First-principles data

Nd4Si2O7S3 [I41/amd]
functional: r2SCAN
average electron effective mass: 2.10 m₀

CrNbI₆ [#8]
functional: r2SCAN+U+rVV10
average electron effective mass: 2.70 m₀

NH₄VO(PO₄)·H₂O [#4]
functional: r2SCAN+U+rVV10
average electron effective mass: 32.00 m₀

BaRu₂O₆ [#55]
functional: r2SCAN
average electron effective mass: 3.10 m₀

TlH₂AsO₄ [#43]
functional: r2SCAN
average electron effective mass: 1.20 m₀

GaAl₄P₅ [#82]
functional: AM05
remark: doubtful
average electron effective mass: 0.33 m₀

C19H20INO3 [P1]
functional: r2SCAN+rVV10
average electron effective mass: 2.00 m₀

Cs₃Te₂S [#189]
functional: r2SCAN+rVV10
average electron effective mass: 0.31 m₀

RbSc2Cl7 [Cmmm]
functional: PBEsol
average electron effective mass: 1.26 m₀

C4H20Cl6Ir2O6 [P-1], at 2 GPa
functional: r2SCAN+D3(BJ)
remark: doubtful
average electron effective mass: 2.83 m₀

Li₄FeSbTe₂O₁₂ [#1]
functional: r2SCAN+U
average electron effective mass: 0.71 m₀

Rb3Y3PtO8 [R-3m]
functional: r2SCAN
average electron effective mass: 1.00 m₀

Sc₂InAl₂N₅ [#12]
functional: LDA
average electron effective mass: 0.54 m₀

Na₂MgThS₄ [#10]
functional: r2SCAN
average electron effective mass: 1.00 m₀

ZnGeO₃ [#15]
functional: r2SCAN
average electron effective mass: 0.30 m₀

La3AuS6 [P-1]
functional: r2SCAN+rVV10
average electron effective mass: 1.50 m₀

AlSbI₆ [#12]
functional: r2SCAN+rVV10
average electron effective mass: 1.10 m₀

K₃TbSi₂O₇ [#193]
functional: r2SCAN
average electron effective mass: 0.58 m₀

K₆PbF₈ [#148]
functional: r2SCAN
average electron effective mass: 1.60 m₀

RaSrI₄ [#166]
functional: r2SCAN+rVV10
average electron effective mass: 0.53 m₀

Mg₂TaVO₆ [#11]
functional: r2SCAN+U
average electron effective mass: 2.20 m₀

Mg₂FeNbO₆ [#146]
functional: r2SCAN+U
average electron effective mass: 21.00 m₀

Cs₂NaRhH₆ [#164]
functional: r2SCAN
average electron effective mass: 0.94 m₀

Sr₂TiZrO₆ [#12]
functional: HISS
average electron effective mass: 0.67 m₀